[r²SCAN] BiGeSbO₆ (No. 163), Sb-121 Mossbauer data: isomer shift at Sb nuclei (InSb standard) = 7.94 mm/s, quadrupolar coupling constant at the Sb nucleus = -2.16 mm/s, principal component of the electric field gradient at the antimony site = 4.93 ×10²¹ V/m², (Vxx − Vyy)/Vzz at the Sb site = 0.00
[r2SCAN+rVV10] GeSbCl (No. 10), Sb-121 Mossbauer data: isomer shift at Sb nuclei (InSb standard) = -2.77 mm/s, quadrupolar coupling constant at the Sb nucleus = 7.82 mm/s, principal component of the electric field gradient at the antimony site = -17.8 ×10²¹ V/m², (Vxx − Vyy)/Vzz at the Sb site = 0.00